First-principles data

Si₃GeTe₄I₄ in P1 | DFT (LDA) (remark: doubtful: it includes the strain energy of another functional's geometry) | excess enthalpy over a mechanical mixture of C2/m SiTeI and C2/m GeTeI: 1.849 meV per atom